Within r²SCAN+SOC, Li3CuZr2S6 in C2/m is found to have a valence spin splitting of 0.00 meV, a valence spin splitting coefficient α of 0.00 eV Å, a conduction spin splitting of 0.00 meV and a conduction spin splitting coefficient α of 0.00 eV Å.

Within r²SCAN+SOC, BaGeSe3 in Cmce is found to have a valence spin splitting of 0.00 meV, a valence spin splitting coefficient α of 0.00 eV Å, a conduction spin splitting of 0.00 meV and a conduction spin splitting coefficient α of 0.00 eV Å.

Within r²SCAN+SOC, FSe in P1 is found to have a valence spin splitting of 55 meV and a conduction spin splitting of 44 meV.

rubidium potassium cadmium chloride (Rb2KCdCl5) in Immm was studied in r²SCAN+SOC, where its valence spin splitting equals 0.00 meV, its valence spin splitting coefficient α equals 0.00 eV Å, its conduction spin splitting equals 0.00 meV and its conduction spin splitting coefficient α equals 0.00 eV Å.